r²SCAN+rVV10 predicts that cubic LiReMn2H6 (Fm-3m, #225) has a magnetic moment of 0.00 μB/formula unit.
HSE06+D3(BJ) predicts that monoclinic SO4 (C2/c, #15) (remark: another spin order may be lower) has a magnetic moment per formula unit of 2.0 μB.
HSE06 gives cubic AgZnP (F-43m, #216) a magnetic moment of 0.00 μB/formula unit.
r²SCAN+rVV10 gives HgCd2BeTe4 (P21) a total spin moment per formula unit of 0.00 μB.